Computed values

Task: estimate the r2SCAN result for Co4Ni7Ir (P-1).
Answer: DOS at E_F 0.86 per eV per atom

Q: What does r2SCAN+rVV10 give for the interface between Pd(001) and Mo2N(100) (anti-anatase structure) (remark: this method failed its lab check)?
A: The interfacial cleavage energy is 3.73 J/m^2, the work of adhesion W_ad (at most 2γ_metal) is 3.73 J/m^2 and the Young contact angle θ_Y is 39 °.

Task: estimate the r2SCAN+rVV10 result for Y3Ag3TiSe8 (R-3m).
Answer: electric field gradient V_zz at Ag -1.71 ×10²¹ V/m², (V_xx − V_yy)/V_zz at the Ag site 0.64, electric field gradient V_zz at Y 1.95 ×10²¹ V/m², (V_xx − V_yy)/V_zz at the Y site 0.47, electric field gradient V_zz at Ti -0.46 ×10²¹ V/m² and (V_xx − V_yy)/V_zz at the Ti site 0.00

Task: estimate the optB88-vdW result for Hf3Se2 (I4/mmm) (+0.5% uniaxial strain along [110]).
Answer: density of states within about 0.2 eV of the Fermi energy 0.327 states/eV per atom

Q: What does r2SCAN give for Ca24MnRu5O36 (P-3)?
A: The density is 4.19 g/cm3, the energy above the convex hull of competing phases is 15 meV per atom and the E_coh per atom is 5.56 eV/atom.

Q: What does r2SCAN give for Mg2CuAuSb2 (Pm)?
A: The DOS at E_F is 0.085 per eV per atom.

Q: What does r2SCAN+rVV10 give for Mg4Bi3 (I-43d)?
A: The DOS at E_F is 0.63 per eV per atom.

Task: estimate the r2SCAN result for Y10RhAl3(0001) (P6_3/mmc) (terminated by a half layer of Y, with 3 Y beneath).
Answer: Δz of surface Y (positive away from the slab center) -0.21 Å

Q: What does r2SCAN+rVV10 give for Tl6ReCl12 (R-3)?
A: The absolute value of the spin moment μ_S at the Re site (SOC included) is 1.22 Bohr magnetons and the net spin magnetic moment including spin–orbit interaction is 0.96 μB per formula unit.

Q: What does r2SCAN give for Rb3Na(SeO3)2 (P-3m1)?
A: The distance to the convex hull is 0.0 meV per atom, the E_coh per atom is 3.70 eV/atom and the density is 3.82 g/cm3.

Task: estimate the HSE06 result for SrTiNiAs2 (I-4m2) (remark: doubtful: it includes the strain energy of another functional's geometry).
Answer: enthalpy of formation -1.00 eV/atom

Task: estimate the r2SCAN result for SrPd2InSi (P4/nmm).
Answer: average atomic basin volume of strontium from Bader analysis 18.2 Å³, average atomic basin volume of palladium from Bader analysis 23.0 Å³, average atomic basin volume of indium from Bader analysis 22.6 Å³ and average atomic basin volume of silicon from Bader analysis 16.3 Å³